DFT results

HSE06 hybrid DFT predicts that YbCd(OH)2Cl2 (P3m1) has a calculated smallest direct gap of 0.39 eV.
r2SCAN meta-GGA predicts that KNbO₃ (potassium niobium oxide) (P4mm) has a calculated smallest direct gap of 2.90 eV.